Simulation summary

BaAg2GeSe3S (P1) / r²SCAN and r²SCAN+rVV10 / optical dielectric constant: 6.82 / ε_ion: 5.28 / refractive index: 2.61 / n_max − n_min: 0.241 / electronic zero-frequency reflectivity R(0): 0.199 / high-frequency polarizability α_∞: 32.3 Å³ per formula unit
LaWO4Cl (Pnma) / HSE06 hybrid DFT / optical dielectric constant: 3.85 / refractive index: 1.96 / n_max − n_min: 0.037 / electronic zero-frequency reflectivity R(0): 0.106 / high-frequency polarizability α_∞: 13.0 Å³ per formula unit
cubic strontium fluoride, r2SCAN-optimized structure / r²SCAN with independent particles and G0W0's gap / optical dielectric constant: 2.01; vs measured: electronic permittivity 2.08 (fluorite)
potassium amidozincate (P-1) / HSE06 hybrid DFT / optical dielectric constant: 2.53 / refractive index: 1.59 / n_max − n_min: 0.071 / electronic zero-frequency reflectivity R(0): 0.052 / high-frequency polarizability α_∞: 13.6 Å³ per formula unit